Compound  Space group  System  Theory  Remark  Result
Ca3Ni8Au  R3m  -  r2SCAN  -  nearest neighbours (Ni–Ni) 2.45 Å; nearest neighbours (Ca–Ni) 2.80 Å; nearest neighbours (Ni–Au) 2.83 Å
ThSi2-type YSi2  I41/amd  species: N2 O2  r2SCAN  -  energy given off on taking up N2 4.52 eV per molecule; mass that the first step takes up as N2 35.4 %; energy given off on taking up O2 10.35 eV per molecule; mass that the first step takes up as O2 11.0 %
CrB on diamond(110)  -  -  r2SCAN with HSE06 band edges  this method failed its lab check  electron barrier 4.36 eV; hole barrier 0.94 eV
Ti3Pd5 on Si(110)  -  -  r2SCAN with HSE06 band edges  this method failed its lab check  electron barrier 0.51 eV; hole barrier 0.61 eV
Pb2NH  P-3m1, trigonal  -  rVV10  -  density of states within about 0.2 eV of the Fermi level 0.252 states/eV per atom; mean Fermi velocity 5.638 10⁵ m/s
CsGd2CuTe4  C2/m  -  r2SCAN+rVV10  -  sizes of spin moments (with spin-orbit coupling, Gd) 7.00 μB
Ag3VTe4  P-43m, cubic  -  PET-OMAD-S+D3(BJ) (machine-learned potential)  -  formation energy 0.08 eV per atom
BaSr2Al2Sb4  C2/m, monoclinic  -  r2SCAN+rVV10  -  nearest neighbours (Al–Sb) 2.68 Å; nearest neighbours (Sr–Sb) 3.36 Å; nearest neighbours (Ba–Sb) 3.39 Å